First-principles data

Eu2Cu(SO4)2(TeO3)2 in No. 2 was studied in r²SCAN, where its bulk over shear modulus equals 1.79, its longitudinal sound speed equals 4.28 km/s, its transverse sound speed equals 2.42 km/s, its mean sound speed equals 2.69 km/s, its Debye temperature equals 334 K and its minimum lattice thermal conductivity equals 0.88 W/(m K).